When RuRh8 (space group I4/mmm) is calculated with r2SCAN with the coupling to phonons, the Sommerfeld constant from r2SCAN with any spin-orbit coupling correction included is 27.32 mJ/(mol K²).